Computed values

DFT (r2SCAN) gives K2BiI5O15 [Aem2, orthorhombic] a calculated SOC-corrected minimum direct gap of 3.12 eV.
r²SCAN+rVV10 predicts that NpSr2Rb3Se6 [C2/m, monoclinic] has a bulk elastic modulus of 32 GPa.
r²SCAN+rVV10 predicts that ordered RbAuTe0.5Se0.5 [Amm2, orthorhombic] has a distance to the convex hull of 22 meV/atom, an atomisation energy per atom of 3.17 eV atom⁻¹, a theoretical density of 6.27 g/cm^3 and a ΔEf with SOC of -0.737 eV atom⁻¹.
r²SCAN+rVV10 predicts that P63/mmc Tc(0001) on F-43m VFeSb(110) has a smallest cross-interface atomic separation of 2.40 Å and an interface dipole of 0.73 eV.
r²SCAN+rVV10 gives Ta2CrSe2S4 [R3m, rhombohedral] a theoretical density of 6.49 g/cm^3.
MACE-MPA-0 (machine-learned potential) gives a substitutional O impurity at the S site (O_S) in La8AsTe4S3 [R-3m, rhombohedral] (1 in every 6 substituted) a ΔE_sub of -0.46 eV.
DFT (r2SCAN) gives IrCuB [Fdd2] a DOS at EF with SOC of 0.17 per eV per atom and a cohesive energy with SOC of 5.69 eV atom⁻¹.
Meep, on r²SCAN+rVV10 with the gap of HSE06 gives BeZnSe2 [I-42d, tetragonal] an efficiency of one zone of a flat lens at a wavelength of 532 nm of 63 %.
DFT (r2SCAN) predicts that ordered Zr0.5Ti1.5N [Imma, orthorhombic] (at 4 gigapascals) has an average DOS within approximately ±0.4 eV of the Fermi level of 0.478 states/eV per atom.
MACE-MPA-0 (machine-learned potential) predicts that InB4NAs4 [R3m, rhombohedral] has a cell volume per atom of 14.4 A^3/atom.
r²SCAN with spin–orbit coupling gives type-II clathrate germanium (remark: The undoped crystal's own electrons and holes change the coefficient by 10 μV/K or more up to 10¹⁸ per cm³ at 900 K, and the second set's often at heavier doping and lower temperature too. Those values hang on the gap, and on giving electrons and holes the same relaxation time. r2SCAN usually makes a gap too narrow. In the DFT code and without spin-orbit coupling, HSE06 gives these bands a gap of 1.43 eV) an intrinsic thermopower at 600 K with a scattering rate proportional to the density of states of -889 uV/K and an intrinsic thermopower at 900 K with a scattering rate proportional to the density of states of -609 uV/K.
r²SCAN with spin–orbit coupling predicts that ScBiBa2O6 [Fm-3m, cubic] has a spin splitting of the valence band of 0.00 meV, a valence-band spin-splitting constant of 0.00 eV Å, a conduction-band spin splitting Δc of 0.00 meV and a linear spin-splitting coefficient of the conduction band of 0.00 eV Å.
DFT (r2SCAN) predicts that AlPdTh [P-62m, hexagonal] has a DOS at EF with SOC of 0.44 per eV per atom.
r²SCAN+rVV10 gives C10H8Cl2N2OSV [P-1] a me* (DOS) of 7.8 mₑ, a NC (300 K) of 5.5e+20 cm^-3, a gap to the next-higher conduction band in the same spin channel of 0.21 eV, a density of states effective mass of holes of 20 mₑ, an effective density of states in the valence band at 300 K of 2.3e+21 cm^-3 and a ΔE to next VB (same spin) of 1.18 eV.
DFT (r2SCAN) gives ordered Mg0.5Zn0.5SiP2 [I-4, tetragonal] a G-modulus of 47 GPa and a Young modulus of 119 GPa.
r²SCAN+rVV10 gives C12H7Br3O [P-1] a mh* at 10° from [111] of 7.3 mₑ, a mh* at 8° from [11−1] of 9.3 mₑ and a mh at 17° to [100] of 23 mₑ.